Computed values

Q: What does PBEsol+DMFT give for CaNiAg (Imma, #74)?
A: The electronic heat capacity coefficient γ is 4.224 mJ/(mol K²).

Q: What does r2SCAN give for CaMg6Al (Amm2)?
A: The energy above hull is 96 meV/atom, the cohesive energy is 1.99 eV/atom, the states at Fermi level is 0.45 per eV per atom, the unenhanced Sommerfeld coefficient is 8.40 mJ/(mol K²) and the density is 1.86 g/cm³.

Task: estimate the r2SCAN result for V4AlC2Sb (P-6m2, #187).
Answer: energy above hull 129 meV/atom, cohesive energy 5.42 eV/atom, states at Fermi level 0.58 per eV per atom, unenhanced Sommerfeld coefficient 10.96 mJ/(mol K²), density 6.13 g/cm³ and formation energy with spin-orbit coupling -0.411 eV/atom

Q: What does r2SCAN give for Sc3ZrNi4 (R-3m, #166)?
A: The energy above hull is 23 meV/atom, the cohesive energy is 4.99 eV/atom, the states at Fermi level is 0.68 per eV per atom, the unenhanced Sommerfeld coefficient is 12.80 mJ/(mol K²) and the density is 6.05 g/cm³.

Task: estimate the PBEsol+DMFT result for the (001) surface of Ti2As (I4/mmm) (7.0 Å film).
Answer: electronic heat capacity coefficient γ 13.869 mJ/(mol K²)

Q: What does r2SCAN give for Zr2As (P-62m, #189)?
A: The energy above hull is 46 meV/atom, the cohesive energy is 5.75 eV/atom, the states at Fermi level is 0.73 per eV per atom, the unenhanced Sommerfeld coefficient is 5.13 mJ/(mol K²) and the density is 7.16 g/cm³.

Q: What does r2SCAN give for Al4SiO8 (C2/m, #12)?
A: The isochoric heat capacity (50 K) is 6 J/(mol K), the isochoric heat capacity (100 K) is 42 J/(mol K), the isochoric heat capacity (200 K) is 134 J/(mol K), the isochoric heat capacity (298 K) is 200 J/(mol K), the isochoric heat capacity (600 K) is 282 J/(mol K) and the isochoric heat capacity (1000 K) is 308 J/(mol K).

Task: estimate the r2SCAN result for Zr3Ag2 (I4/mmm).
Answer: energy above hull 44 meV/atom, cohesive energy 4.63 eV/atom, states at Fermi level 0.88 per eV per atom, unenhanced Sommerfeld coefficient 10.40 mJ/(mol K²) and density 7.89 g/cm³

Q: What does r2SCAN give for Y8RhGa3 (P6_3mc, #186)?
A: The energy above hull is 8 meV/atom, the cohesive energy is 4.48 eV/atom, the states at Fermi level is 0.09 per eV per atom, the unenhanced Sommerfeld coefficient is 2.4 mJ/(mol K²) and the density is 5.49 g/cm³.

Task: estimate the harmonic phonons in HSE06 (as a correction to r2SCAN's) result for zinc diarsenide (ZnAs2) (P2_1/c, #14).
Answer: vibrational entropy at 298 K by HSE06 101.1 J/(mol K), harmonic heat capacity at 298 K by HSE06 69.9 J/(mol K), ratio of the lowest phonon gap's upper edge to its lower (1 if there is no gap) by HSE06 1, highest phonon at Γ without the LO shift by HSE06 277 cm⁻¹, most imaginary phonon (negative, or 0 if there is none) by HSE06 0 cm⁻¹ and lowest optical phonon at Γ (negative if imaginary) by HSE06 55 cm⁻¹

Experiment gives TiN (B1, Fm-3m) a Sommerfeld coefficient of 3.3 mJ/(mol K²) (low-temperature specific heat).
Task: estimate the PBEsol+DMFT result for titanium nitride (TiN) (F-43m, #216).
Answer: electronic heat capacity coefficient γ 2.316 mJ/(mol K²)

Task: estimate the PBEsol+DMFT result for Nb2GaB (P6_3/mmc, #194).
Answer: electronic heat capacity coefficient γ 2.352 mJ/(mol K²)

Task: estimate the PBEsol+DMFT result for L10 VRh (ε_[100] = -1%, uniaxial).
Answer: electronic heat capacity coefficient γ 7.072 mJ/(mol K²)

Q: What does r2SCAN+U give for MgNi2IrO6 (R3, #146)?
A: The vibrational entropy (50 K) is 6 J/(mol K), the vibrational entropy (100 K) is 32 J/(mol K), the vibrational entropy (200 K) is 102 J/(mol K), the vibrational entropy (298 K) is 169 J/(mol K), the vibrational entropy (600 K) is 317 J/(mol K) and the vibrational entropy (1000 K) is 439 J/(mol K).

Task: estimate the r2SCAN+rVV10 result for TlLuSe2 (R-3m, #166).
Answer: isochoric heat capacity (50 K) 52.8 J/(mol K), isochoric heat capacity (100 K) 81.2 J/(mol K), isochoric heat capacity (200 K) 94.4 J/(mol K), isochoric heat capacity (298 K) 97.2 J/(mol K), isochoric heat capacity (600 K) 99.2 J/(mol K) and isochoric heat capacity (1000 K) 99.6 J/(mol K)

Task: estimate the r2SCAN+U result for CaBiFe2O6 (R3, #146).
Answer: energy above hull 38 meV/atom, states at Fermi level 0.06 per eV per atom, unenhanced Sommerfeld coefficient 1.4 mJ/(mol K²), density 6.34 g/cm³ and formation energy with spin-orbit coupling -1.819 eV/atom